Computed values

At the r2SCAN+U level, Na2TiVO5 (Cmc21) shows a shortest V–O distance of 1.67 angstrom, a shortest Ti–O distance of 1.80 angstrom and a shortest Na–O distance of 2.29 angstrom. According to r2SCAN+rVV10, C14H26Cl8Cu2N4O2 (P-1) has a shortest Cu–Cl distance of 2.26 angstrom. According to r2SCAN, CaAcPuO6 (P-31c) has a shortest Pu–O distance of 2.00 angstrom, a shortest Ca–O distance of 2.32 angstrom and a shortest Ac–O distance of 2.54 angstrom. At the r2SCAN level, Ag2TcF6 (P42/mnm) shows a shortest Tc–F distance of 1.94 angstrom and a shortest Ag–F distance of 2.39 angstrom.